First-principles data

According to r²SCAN+rVV10, trigonal TlAgTiBr6 (P312) has an EFG tensor eigenvalue V_zz for Tl of -0.26 ×10²¹ V/m², an EFG asymmetry parameter η at the Tl site of 0.00, an EFG tensor eigenvalue V_zz for Ag of 0.88 ×10²¹ V/m², an EFG asymmetry parameter η at the Ag site of 0.00, an EFG tensor eigenvalue V_zz for Ti of -0.125 ×10²¹ V/m² and an EFG asymmetry parameter η at the Ti site of 0.00.
According to r²SCAN, tetragonal MnRh2Ir5 (I4/mmm) has an EFG tensor eigenvalue V_zz for Mn of -1.03 ×10²¹ V/m², an EFG asymmetry parameter η at the Mn site of 0.00, a magnitude of the Mn quadrupole coupling constant of 8.20 MHz, a highest pure quadrupole resonance frequency of manganese of 2.46 MHz and an EFG asymmetry parameter η at the Rh site of 0.00.
According to r²SCAN, hexagonal TaRhZn (P63/mmc) has an EFG tensor eigenvalue V_zz for Zn of 3.21 ×10²¹ V/m², an EFG asymmetry parameter η at the Zn site of 0.00, a magnitude of the Zn quadrupole coupling constant of 9.48 MHz and a highest pure quadrupole resonance frequency of zinc of 2.84 MHz.
At the r²SCAN+rVV10 level, triclinic CuC3NH4I (P-1) shows an EFG tensor eigenvalue V_zz for N of -6.75 ×10²¹ V/m², an EFG asymmetry parameter η at the N site of 0.32, a magnitude of the N quadrupole coupling constant of 3.34 MHz, a highest pure quadrupole resonance frequency of nitrogen of 2.77 MHz, an EFG tensor eigenvalue V_zz for Cu of -4.98 ×10²¹ V/m² and an EFG asymmetry parameter η at the Cu site of 0.40.
At the r²SCAN level, HfNbGa2 (Amm2) shows an EFG tensor eigenvalue V_zz for Hf of 3.34 ×10²¹ V/m², an EFG asymmetry parameter η at the Hf site of 0.43, a magnitude of the Hf quadrupole coupling constant of 272 MHz, a highest pure quadrupole resonance frequency of hafnium of 57.3 MHz, an EFG tensor eigenvalue V_zz for Nb of -2.28 ×10²¹ V/m² and an EFG asymmetry parameter η at the Nb site of 0.71.
At the r²SCAN level, B33 HfNi (Cmcm) shows an EFG tensor eigenvalue V_zz for Hf of -4.43 ×10²¹ V/m², an EFG asymmetry parameter η at the Hf site of 0.72, a magnitude of the Hf quadrupole coupling constant of 361 MHz, a highest pure quadrupole resonance frequency of hafnium of 73.2 MHz, an EFG tensor eigenvalue V_zz for Ni of 5.16 ×10²¹ V/m² and an EFG asymmetry parameter η at the Ni site of 0.41.
At the r²SCAN+rVV10 level, monoclinic RbAuHfTe3 (P21/m) shows an EFG tensor eigenvalue V_zz for Rb of -2.09 ×10²¹ V/m², an EFG asymmetry parameter η at the Rb site of 0.28, a magnitude of the Rb quadrupole coupling constant of 6.75 MHz, a highest pure quadrupole resonance frequency of rubidium of 3.42 MHz and an EFG tensor eigenvalue V_zz for Hf of -11.6 ×10²¹ V/m².
According to r²SCAN, monoclinic Li3PaZr2Se6 (C2/m) has an EFG tensor eigenvalue V_zz for Zr of -1.75 ×10²¹ V/m², an EFG asymmetry parameter η at the Zr site of 0.33, a magnitude of the Zr quadrupole coupling constant of 7.46 MHz and a highest pure quadrupole resonance frequency of zirconium of 2.19 MHz.
At the r²SCAN level, monoclinic Ta5Nb4Al (C2/m) shows an EFG tensor eigenvalue V_zz for Al of -0.61 ×10²¹ V/m², an EFG asymmetry parameter η at the Al site of 0.96, a magnitude of the Al quadrupole coupling constant of 2.15 MHz and a highest pure quadrupole resonance frequency of aluminum of 0.571 MHz.
According to r²SCAN, cubic Ba2ScGeO6 (Fm-3m) has an EFG tensor eigenvalue V_zz for Ba of 0.00 ×10²¹ V/m², an EFG tensor eigenvalue V_zz for Sc of 0.00 ×10²¹ V/m², an EFG tensor eigenvalue V_zz for Ge of 0.00 ×10²¹ V/m², an EFG tensor eigenvalue V_zz for O of 4.64 ×10²¹ V/m², an EFG asymmetry parameter η at the O site of 0.00 and a magnitude of the O quadrupole coupling constant of 2.87 MHz.
According to r²SCAN, orthorhombic NbMoRhPt (Pmmm) has an EFG tensor eigenvalue V_zz for Rh of -1.20 ×10²¹ V/m².
At the r²SCAN+U level, Pu4ZrO10 (R-3m) shows an EFG tensor eigenvalue V_zz for Zr of -6.10 ×10²¹ V/m², an EFG asymmetry parameter η at the Zr site of 0.10, a magnitude of the Zr quadrupole coupling constant of 26.0 MHz and a highest pure quadrupole resonance frequency of zirconium of 7.77 MHz.